First-principles data

Calculations on tetragonal YZr4Ru5 in P4/mmm with r²SCAN yield a resistivity at 300 K of a square wire 8 nm wide in r2SCAN, with any correction for spin-orbit coupling of 25.4 μΩ cm, a Drude lifetime of the electrons at 300 K in r2SCAN, with any correction for spin-orbit coupling of 40.5 fs, a phonon-limited resistivity at 77 K by Ziman's formula in r2SCAN, with any correction for spin-orbit coupling of 0.86 μΩ cm, a plasma energy in r2SCAN, with any correction for spin-orbit coupling of 4.45 eV, a rise of the phonon-limited resistivity with temperature at 300 K in r2SCAN, with any correction for spin-orbit coupling of 0.366 % per K and a ratio of the highest to the lowest resistivity by direction in r2SCAN, with any correction for spin-orbit coupling of 1.27.
Calculations on Y3C in Immm with r²SCAN yield a resistivity at 300 K of a square wire 8 nm wide in r2SCAN, with any correction for spin-orbit coupling of 62.8 μΩ cm, a Drude lifetime of the electrons at 300 K in r2SCAN, with any correction for spin-orbit coupling of 7.1 fs, a phonon-limited resistivity at 77 K by Ziman's formula in r2SCAN, with any correction for spin-orbit coupling of 14.64 μΩ cm, a plasma energy in r2SCAN, with any correction for spin-orbit coupling of 2.65 eV, a rise of the phonon-limited resistivity with temperature at 300 K in r2SCAN, with any correction for spin-orbit coupling of 0.380 % per K and a ratio of the highest to the lowest resistivity by direction of 3.88.
With r²SCAN, we obtain for orthorhombic LiScSi2 in Pnma (spin-orbit: if heavy) a resistivity at 300 K of a square wire 8 nm wide in r2SCAN, with any correction for spin-orbit coupling of 43.7 μΩ cm.
With r²SCAN, we obtain for ScMgAl2 in P42/mmc a resistivity at 300 K of a square wire 8 nm wide in r2SCAN, with any correction for spin-orbit coupling of 25.4 μΩ cm, a Drude lifetime of the electrons at 300 K in r2SCAN, with any correction for spin-orbit coupling of 22.2 fs, a phonon-limited resistivity at 77 K by Ziman's formula in r2SCAN, with any correction for spin-orbit coupling of 0.99 μΩ cm, a plasma energy in r2SCAN, with any correction for spin-orbit coupling of 4.67 eV, a rise of the phonon-limited resistivity with temperature at 300 K in r2SCAN, with any correction for spin-orbit coupling of 0.393 % per K and a ratio of the highest to the lowest resistivity by direction in r2SCAN, with any correction for spin-orbit coupling of 1.27.